Simulation summary

Compound & Symmetry & Method & Result \\
\hline
CFN & #107 & optB88-vdW & unit cell volume (Z = 2) 93.70 Å³ \\
Bi2Te3-type indium(III) telluride & - & rev-vdW-DF2 & cell volume (hexagonal axes, 15 atoms) 461.7 Å³ \\
NaAlF$_4$ (sodium tetrafluoroaluminate) & #63 & r²SCAN+rVV10 & unit cell volume (Z = 4) 278.9 Å³ \\
LiCuP$_2$O$_6$ & #15 & r²SCAN & volume of the conventional unit cell 478.8 Å³; number of atoms in the cell 40; volume per atom 11.97 Å³ \\
BaMnO$_3$ (barium manganite) & #186 & r²SCAN & unit cell volume (Z = 2) 136.0 Å³ \\
GaAlO3 & Cm & PBEsol & volume of the conventional unit cell 200.0 Å³; number of atoms in the cell 20; volume per atom 10.00 Å³ \\
W2MoCo20C6 & Fm-3m & PBE & unit cell volume 1117 Å³; number of formula units Z 4 \\
Ga$_7$N$_3$SbAs$_3$ & #146 & r²SCAN & cell volume V (hexagonal axes) 741.1 Å³; number of formula units Z 3 \\
Ti$_3$Te$_7$ & #12 & r²SCAN+rVV10 & unit cell volume 2260 Å³; number of atoms in the cell 80 \\
HfGe$_2$F$_8$ & #12 & r²SCAN+rVV10 & conventional cell volume (Z = 2) 329.3 Å³; volume per atom 14.97 Å³ \\
MgAg$_2$SiS$_2$TeSe & #9 & PET-OMat-S (machine-learned potential) & unit cell volume 879.8 Å³; number of formula units Z 4 \\
Cu$_2$NiTiO$_4$ & #10 & r²SCAN+U & cell volume V (8 atoms) 89.68 Å³ \\
BeCu$_2$GeSe$_2$S$_2$ & #5 & PET-OMAD-S (machine-learned potential) & conventional cell volume (16 atoms) 292.5 Å³ \\
Mg$_3$GeC$_2$N$_6$ & #12 & HSE06 & cell volume V 282.8 Å³; number of formula units Z 2 \\
antifluorite Li2S & Fm-3m & PET-OMat-S (machine-learned potential) & volume of the conventional unit cell 184.9 Å³; number of atoms in the cell 12 \\
La$_2$Cu$_2$O$_5$ & #55 & MACE-MPA-0 (machine-learned potential) & unit cell volume (Z = 2) 227.2 Å³ \\
Fe$_2$Ni & #164 & r²SCAN & unit cell volume 34.53 Å³; number of formula units Z 1; volume per atom 11.51 Å³ \\
Fe$_5$Co$_2$Pt$_3$ & #123 & MACE-MPA-0 (machine-learned potential) & cell volume V 131.7 Å³; number of atoms in the cell 10; volume per atom 13.17 Å³ \\
M-yttrium tantalate & #15 & PBE & volume of the unit cell (Z = 4) 299.7 Å³ \\
SnPbCl$_4$ & #10 & rev-vdW-DF2 & unit-cell volume 182.9 Å³; number of formula units Z 1 \\
MnBr2 & P-3m1 & r²SCAN+D4 & volume of the conventional unit cell (3 atoms) 80.70 Å³ \\
AgInSnSe$_2$S$_2$ & #74 & r²SCAN & conventional cell volume (28 atoms) 679.3 Å³ \\
NaMn2CuAs2 & Pmmn & r²SCAN & unit cell volume (12 atoms) 227.0 Å³ \\
CsBaSbF$_6$ & #143 & r²SCAN & unit cell volume (Z = 1) 162.8 Å³ \\